Simulation summary

Formula; Symmetry; System; Theory; Remark; Result
CaFeRuAs2; I-4m2; -; r²SCAN; -; "shortest Fe–As bond length 2.42 Å; shortest Ru–As bond length 2.42 Å; shortest Ca–As bond length 3.20 Å"
AlIr4Sc2Si3; P-4m2; -; r²SCAN; -; "principal EFG component V_zz at the Sc site 1.93 ×10²¹ V/m²; EFG asymmetry (Sc) 0.24; magnitude of e²qQ/h at the Sc site 10.3 MHz; Sc NQR frequency ν_NQR (highest line) 2.19 MHz; principal EFG component V_zz at the Al site -0.70 ×10²¹ V/m²; EFG asymmetry (Al) 0.00"
Al3Hf12In; P4/mmm; -; r²SCAN; -; "Drude plasma frequency 3.21 eV; rms Fermi velocity ⟨v_F²⟩^(1/2) 3.23 ×10⁵ m/s; interconnect figure of merit ρλ 16.3 ×10⁻¹⁶ Ω m²; minimum plasma frequency 3.10 eV; ħω_p (max) 3.26 eV; ρ × λ (best axis) 15.6 ×10⁻¹⁶ Ω m²"
AgAu5Sc6; Cmmm; -; r²SCAN; -; resistivity × MFP, worst axis 14.8 ×10⁻¹⁶ Ω m²
As2BaO6Rb2; C2/m; -; r²SCAN; -; "ΔE_hull 77 meV/atom; cohesive energy of the solid 4.37 eV atom⁻¹; ρ_calc 4.23 g/cm³"
Li9O4; P-31m; -; r²SCAN; -; formation energy per atom -1.78 eV atom⁻¹
Br8Na2NbTl; P-1; -; r²SCAN+rVV10; -; "principal EFG component V_zz at the Nb site 3.36 ×10²¹ V/m²; EFG asymmetry (Nb) 0.19; magnitude of e²qQ/h at the Nb site 26.0 MHz; Nb NQR frequency ν_NQR (highest line) 4.32 MHz"
Nb5SiB2; I4/mcm; -; r²SCAN; -; "elastic stiffness C11 454 GPa; elastic stiffness C12 109 GPa; elastic stiffness C13 128 GPa; elastic stiffness C33 407 GPa; elastic stiffness C44 165 GPa; elastic stiffness C66 143 GPa"
AlCl6I; P21; oxygen substituting for chlorine (O_Cl), site at 0.19 0.81 0.95, multiplicity 2, Wyckoff letter a; r²SCAN+rVV10 with HSE06 band edges; -; "E(0/1-) - E_VBM 2.14 eV; E_CBM - E(0/1-) 1.28 eV"
Ca3O6Pu; R-3; -; r²SCAN; -; volume magnetization μ_0M 0.16 T
GaInO4Zn; P2/m; fluorine–fluorine defect pair (F_O–F_i), ordered alloy phase; HSE06; F_i can rearrange into a lower defect; "binding energy E_b (positive if bound) for (F_O–F_i)¹⁺ from F_O¹⁺ + F_i⁰ 0.45 eV; binding energy E_b (positive if bound) for (F_O–F_i)⁰ from F_O¹⁺ + F_i¹⁻ 0.88 eV"
Hf5Mo6Ti3; Pm; -; PET-OMat-S (machine-learned potential); -; volume per atom 17.9 Å³ per atom
K3Na4Si3(BF4)F18; Imm2; -; r²SCAN; -; average electron effective mass 0.60 mₑ
F4Nb; I4/mmm; -; r²SCAN+rVV10; -; "u_rms of Nb along c at 298 K 0.104 Å; u_rms,⊥c(Nb, 298 K) 0.073 Å; u_rms of F along c at 298 K 0.129 Å; u_rms,⊥c(F, 298 K) 0.134 Å"
L10 PtZn; P4/mmm; -; r²SCAN; -; "a-axis plasma energy 6.8 eV; Drude plasma energy ħω_p in the c direction 9.0 eV"
AlCu; Pm-3m; -; r²SCAN; -; "density of states within about 0.2 eV of the Fermi energy 0.285 states/eV per atom; ⟨v_F⟩ 9.000 10⁵ m/s"